Calculations on Mg5Ga2 on a ZnO (0001) substrate with r2SCAN yield an interface energy of -4.16 J/m².
Calculations on MgNiSiO4 (space group Pnma) (at 600 K) with r2SCAN+U yield a lattice thermal conductivity within one 100 nm grain (a) of 3.1 W/(m K), a lattice thermal conductivity within one 100 nm grain (b) of 4.5 W/(m K) and a lattice thermal conductivity within one 100 nm grain (c) of 4.9 W/(m K).
With HSE06+SOC, we obtain for electrons in BaTeS3 (space group Pnma) a highest power factor over relaxation time (300 K) of 9.2 ×10¹⁰ W/(m K² s), a highest power factor over relaxation time (600 K) of 17 ×10¹⁰ W/(m K² s) and a highest power factor over relaxation time (900 K) of 23 ×10¹⁰ W/(m K² s).
With HSE06, we obtain for a rhenium-for-tungsten substitution neighboring a hydrogen interstitial in 2H-tungsten disulfide (space group P63/mmc) (remark: the donor level of Re_W is probably too deep) a binding energy (positive if they attract) (Fermi level at the valence band's top) of -0.42 eV, a binding energy (positive if they attract) (Fermi level at the conduction band's bottom) of 0.82 eV and a binding energy (positive if they attract) (between neutral defects) of 1.19 eV.